DFT results

| Compound | Space group | Theory | Result |
|---|---|---|---|
| Rb2CuSbCl6 | P-3m1 | MACE-MPA-0 (machine-learned potential) | conventional cell volume (10 atoms) 299.9 Å³; volume per atom 29.99 Å³ |
| TiSn2S4Se2 | P3m1 | rev-vdW-DF2 | cell volume (9 atoms) 204.8 Å³; volume per atom 22.75 Å³ |
| L12 AgCu3 | Pm-3m | HSEsol | cell volume 51.67 Å³; number of formula units Z 1 |
| HfTiSi4 | Amm2 | PBEsol | unit cell volume (12 atoms) 179.1 Å³ |
| chalcopyrite cadmium silicon arsenide | - | r2SCAN | unit cell volume (Z = 4) 382.6 Å³; volume per atom 23.91 Å³ |
| In5GaAl2As8 | Amm2 | PBEsol | unit cell volume 832.0 Å³; number of formula units Z 2 |
| Pt2AuAg3 | P-3m1 | PBEsol | cell volume (12 atoms) 191.4 Å³ |
| hcp elemental silver | - | PET-MAD-S 1.6 (machine-learned potential) | cell volume V (2 atoms) 34.94 Å³ |
| CaH3SBr3 | Cm | r2SCAN+rVV10 | cell volume 687.4 Å³; number of atoms in the cell 32 |
| CCdTS | P1 | PBEsol | volume of the unit cell (Z = 2) 334.3 Å³ |
| Tl4PbTe3 | I4/mcm | rVV10 | conventional cell volume (Z = 4) 1096 Å³; volume per atom 34.26 Å³ |
| moncheite (platinum ditelluride) | - | optB88-vdW | unit cell volume (Z = 1) 81.08 Å³ |